DFT results

ScBr3 (scandium(III) bromide) [R-3] was studied in r²SCAN+rVV10, where its Bader volume averaged over Sc sites equals 10.2 Å3 and its Bader volume averaged over Br sites equals 36.4 Å3. Within r²SCAN+rVV10, monoclinic Ta2O5(100) grown on orthorhombic Te2SO7(110) is found to have an ideal work of separation of 0.997 J m-2, a closest atomic contact across the interface of 1.98 Å and an interface dipole of -0.187 eV.